Calculated properties

| Crystal | Symmetry | Method | Electronic heat capacity coefficient γ [mJ/(mol K²)] |
|---|---|---|---|
| YRu | R-3m | PBEsol+DMFT | 4.296 |